Li4TiOsO6 in C2 by DFT (r2SCAN) -> electron band mass 17.00 m_e
Au3Hf2 in P4/nmm, no. 129 by DFT (r2SCAN) -> average Bader volume of Hf 14.8 Å^3, average Bader volume of Au 21.3 Å^3
Ag4SiO4 in P42/n, electrons by HSE06 + spin-orbit coupling -> maximum PF/τ at 300 K 3.7 ×10¹⁰ W/(m K² s), maximum PF/τ at 600 K 10 ×10¹⁰ W/(m K² s), maximum PF/τ at 900 K 18 ×10¹⁰ W/(m K² s)
UCs2O2F4 in C2/m, no. 12 by hybrid DFT (HSE06) -> computed bandgap 5.00 eV
KBa2AsO in P4/mmm by hybrid DFT (HSE06) -> computed bandgap 1.00 eV
InPSTe3 in P1, no. 1 by DFT (r2SCAN) (remark: doubtful) -> static k value 14.2
Pd3Te4 in C2/m, no. 12 by r²SCAN+rVV10 -> atomic volume 23.2 Å3/atom
TiGeO4 in I-4m2, no. 119, evaluated at temperature T = 300 K by DFT (r2SCAN) -> a-axis lattice thermal conductivity of a single 100 nm grain 15 W/m-K, lattice thermal conductivity along the b axis within a single 100 nm grain 15 W/m-K, phonon thermal conductivity in the c direction inside one 100 nm grain 8.0 W/m-K